According to r2SCAN+rVV10, CsKHgGe [Pnma] has a magnetic moment of 0.00 μB/atom.
At the r2SCAN level, NbCoAl [Amm2] shows a log moment slope with log volume of 5.87 and a hydrostatic bulk modulus of 161 GPa.
According to r2SCAN, La3Ru2Cu2Ge4 [Immm] has an electrons per atom (filled shells, Cu 3d) of 9.7, a band centre from the Fermi level (filled shells, Cu 3d) of -3.32 eV, an electrons per atom (filled shells, Ge 4s) of 1.3, a band centre from the Fermi level (filled shells, Ge 4s) of -8.88 eV, an electrons per atom (filled shells, Ge 4p) of 3.0 and a band centre from the Fermi level (filled shells, Ge 4p) of -2.82 eV.
According to r2SCAN+rVV10, Fr₃PaSe₄ [Cmmm] has a field gradient Vzz (Pa) of -32.8 ×10²¹ V/m² and a field gradient's asymmetry (Pa) of 0.77.
At the r2SCAN level, Zr₆CoPd [I4/mmm] shows a field gradient Vzz (Co) of -3.84 ×10²¹ V/m², a field gradient's asymmetry (Co) of 0.00, a quadrupole coupling size (Co) of 39.0 MHz, a highest NQR line (Co) of 8.35 MHz, a field gradient Vzz (Pd) of -1.32 ×10²¹ V/m² and a field gradient's asymmetry (Pd) of 0.00.
At the r2SCAN level, LaRu2Zn2B [P4/mmm] (remark: metallic, and in good metals electrons carry most of the heat) shows a bulk over shear modulus of 1.86, a longitudinal sound speed of 5.33 km/s, a transverse sound speed of 2.98 km/s, a mean sound speed of 3.32 km/s, a Debye temperature of 390 K and a minimum lattice thermal conductivity of 0.98 W/(m K).
At the r2SCAN0 level, Cs₂Ca₂AsSb [P4mm] shows a volume of 40.2 Å³/atom.
At the r2SCAN + SOC level, hole carriers in ZrAsO₄ [Cm] shows a highest power factor over relaxation time (300 K) of 13 ×10¹⁰ W/(m K² s), a highest power factor over relaxation time (600 K) of 17 ×10¹⁰ W/(m K² s) and a highest power factor over relaxation time (900 K) of 18 ×10¹⁰ W/(m K² s).
According to r2SCAN+rVV10, MoNO₂F₅ [P1] has a bulk modulus of 15 GPa.
According to HSE06, Gd at a substitutional site (GdC) in diamond (carbon) has a zero phonon line (electron capture at charge 0) of 2.91 eV, a mean phonon energy (electron capture at charge 0) of 68 meV and an emission width at 300 K (electron capture at charge 0) of 0.41 eV.
At the r2SCAN level, ScAu₂Sn [Cmcm] shows a plasma frequency of 4.25 eV, a rms Fermi velocity of 7.32 ×10⁵ m/s, a resistivity times mean free path of 20.7 ×10⁻¹⁶ Ω m², a lowest plasma frequency of 3.18 eV, a highest plasma frequency of 5.64 eV and a resistivity times mean free path along best axis of 12.2 ×10⁻¹⁶ Ω m².
At the r2SCAN+U+rVV10 level, BaFe₂I₈ [C2/m] shows a distance to the next valence band of its spin of 0.00 eV.
According to r2SCAN, BaPdV₂O₈ [P3̄] has a static dielectric constant of 11.6.
According to r2SCAN + SOC, holes in NaEr(PO4)F [C2/m] (remark: The holes are so heavy that they may hop rather than move in bands, which the calculation assumes) has a highest power factor over relaxation time (300 K) of 15 ×10¹⁰ W/(m K² s), a highest power factor over relaxation time (600 K) of 16 ×10¹⁰ W/(m K² s) and a highest power factor over relaxation time (900 K) of 17 ×10¹⁰ W/(m K² s).
According to r2SCAN+rVV10, CaSnSe₃ [R3̄] (at 600 K) has a frequency below which heat is carried (50%) of 36 cm-1 and a frequency below which heat is carried (90%) of 111 cm-1.
At the r2SCAN level, a P dopant on a Si site (PSi) in β-silicon nitride shows a transition level above valence band (+1/-1) of 3.34 eV.
According to r2SCAN+rVV10 with HSE06 band edges, cubic indium phosphide (100) covered by cubic gallium antimonide (100), lattice match 2 (remark: this method missed its lab check) has a conduction offset (film less substrate) of 0.27 eV.
At the r2SCAN and HSE06 level, Cs4Cu3F10 [C2] shows a static dielectric constant of 7.0.
According to r2SCAN, SrRuIrGe₂ [I4̄m2] has an electrons per atom (filled shells, Ru 4d) of 7.6, a band centre from the Fermi level (filled shells, Ru 4d) of -2.17 eV, an electrons per atom (filled shells, Ir 5d) of 8.2, a band centre from the Fermi level (filled shells, Ir 5d) of -2.93 eV, an electrons per atom (filled shells, Ge 4s) of 1.5 and a band centre from the Fermi level (filled shells, Ge 4s) of -9.15 eV.
At the SCAN level, Fe₂PtPd₄Ni₅ [Pm] (+2.25% biaxial strain in the (001) plane) shows a density of states within about 0.4 eV of the Fermi level of 0.753 states/eV per atom, a spin polarisation near the Fermi level of -61.66 % and a largest spin moment on one atom of 3.333 μB.
According to r2SCAN+D3(BJ)-ATM, C3H20N4O10 [Fmm2] (at 1 GPa) has an electron effective mass of 0.63 m_e.
At the r2SCAN level, a Bi dopant on a Zr site (BiZr) (next to 6 Te) in Zr₃Se₂Te₄ [P3̄m1] (1 in 12) (remark: doubtful: it includes the strain energy of another functional's geometry) shows a substitution energy of 3.53 eV.
According to HSE06, ZrS2Cl2 [C2/m] has a theoretical least direct gap of 2.33 eV and a theoretical band gap with spin-orbit coupling of 2.33 eV.
According to r2SCAN, Ta₂NbO₆ [P4₂/mnm] has an electron mass (in the ab plane) of 1.2 m_e and an electron mass (along c) of 2.0 m_e.